[revTPSS] tetragonal TlInSe2 (I4/mcm): volume of the unit cell (16 atoms) = 443.7 Å³
[EAM (force field)] Al1 Ti3 (P6₃/mmc, No. 194): volume of the unit cell = 137.6 Å³, number of atoms in the cell = 8, volume per atom = 17.20 Å³
[r²SCAN] Bi2 O6 Pb1 Ru1 (Pmm2, No. 25): cell volume V = 164.4 Å³, number of atoms in the cell = 10
[r²SCAN] Co1 Ni4 Th1 (Cmmm, No. 65): cell volume V (12 atoms) = 166.2 Å³
[PET-MAD-S 1.6 (machine-learned potential)] In1 La1 Sr1 (P6₃/mmc, No. 194): unit cell volume (6 atoms) = 203.6 Å³, volume per atom = 33.94 Å³
[r2SCAN+rVV10] Be1 K2 S12 Si5 (P1, No. 1): unit-cell volume = 432.8 Å³, number of atoms in the cell = 20
[rev-vdW-DF2] Al1 In1 S2 (I4̄m2, No. 119): cell volume V = 181.6 Å³, number of formula units Z = 2
[SevenNet-l3i5 (machine-learned potential)] Fe1 Pt6 Zn1 (P4/mmm, No. 123): unit cell volume = 119.4 Å³, number of atoms in the cell = 8, volume per atom = 14.92 Å³
[TPSSh] kesterite-type Cu₂ZnGeSe₄: cell volume V (Z = 2) = 350.7 Å³
[HSEsol] As1 Cd1 Cs1 (P6₃/mmc, No. 194): unit cell volume = 203.2 Å³, number of formula units Z = 2
[HSE06] As3 Cu2 Mg2 P1 Y2 (Cm, No. 8): unit cell volume = 405.1 Å³, number of formula units Z = 2, volume per atom = 20.25 Å³
[r²SCAN] Ge1 Hf1 O8 Ti2 (I4̄2m, No. 121): unit cell volume (24 atoms) = 241.4 Å³, volume per atom = 10.06 Å³